Calculated properties

r²SCAN predicts that Sc3MgRh2 (space group P4/mmm, #123) has an average Bader charge of Sc of 1.44 e and an average Bader charge of Rh of -2.07 e. r²SCAN predicts that Ba3Ag2Au4 (space group C2/m, #12) has an average Bader charge of Ba of 1.35 e, an average Bader charge of Ag of -0.38 e and an average Bader charge of Au of -0.82 e. r²SCAN gives MgV4Se8 (space group C2/m) an average Bader charge of Mg of 1.68 e, an average Bader charge of V of 1.40 e and an average Bader charge of Se of -0.91 e. r²SCAN+rVV10 gives MgCr2Te4 (space group Fd-3m, #227) an average Bader charge of Mg of 1.59 e, an average Bader charge of Cr of 1.06 e and an average Bader charge of Te of -0.93 e.